Calculated properties

Calculations on a (001) slab of Zn₅Ag₃ (Cmmm) (top layer AgZn₃, then Ag₂Zn₂) with r2SCAN yield a work function of 4.51 eV.
Calculations on a (010) film of VCr (about 10 Å thick ({110} on the underlying cubic axes), with Fe for the outermost Cr) with TM yield a work function of 4.75 eV.
Calculations on Ge_Sb (site 4 of 6) in a sheet of Sb₂SSeTe (1 out of 18) with optB86b-vdW (remark: doubtful: the cells may differ in a second way, such as a distortion that only some of them made, so their differences needn't come from the stated change) yield a work function of 5.67 eV.
With r2SCAN, we obtain for a (110) slab of ZnTi₃C (Pm3̄m) (top layer a half-occupied layer of Ti, then TiZnC) a work function of 2.73 eV.
With r2SCAN, we obtain for a (110) slab of Pt₅Cr (P4/mmm) (3.8 Å thin film) (remark: doubtful) a work function of 5.49 eV.
Calculations on a (110) slab of V₂Ti (I4/mmm) with r2SCAN yield a work function of 4.59 eV.
With r2SCAN+rVV10, we obtain for a (101̄0) slab of TiLa₃Sb₅ (P6₃/mcm) (top layer La, then Sb) a work function of 3.32 eV.
With r2SCAN, we obtain for a (112) slab of CuHfSiAs (P4/nmm) a work function of 4.45 eV.
With r2SCAN, we obtain for a (101̄1) slab of Al₄Hf₂C₅ (R3̄m) (top layer Al, then C, Al, C and Al) a work function of 4.79 eV.
With PBEsol, we obtain for the (112) surface of Ba5Pt2Ga2O5 (I4/mmm) a work function of 2.18 eV.
Calculations on a (116) slab of tetragonal zirconium trialuminide with r2SCAN yield a work function of 4.16 eV. In the lab, ZrAl3 (phase not stated) shows a work function of 3.31 eV (1400 K, approximate).
With r2SCAN, we obtain for the (110) surface of NdFe4Sb12 (Im-3) (ending in half a plane of Sb over Sb) a work function of 4.69 eV.
With r2SCAN, we obtain for a (113) slab of Pd₅ErAs (P4/mmm) a work function of 4.54 eV.
With HSE06, we obtain for a (0001) slab of CuAg₈ (P3̄1m) (20.8 Å thin film) a work function of 4.22 eV.
Calculations on a (101) slab of Ruddlesden-Popper Cu₂K₃F₇ (top layer F, then K and F) with r2SCAN yield a work function of 5.38 eV.
Calculations on the (100) surface of YRhB4 (Pbam) (ending in B over B and YRhB) with r2SCAN yield a work function of 4.61 eV.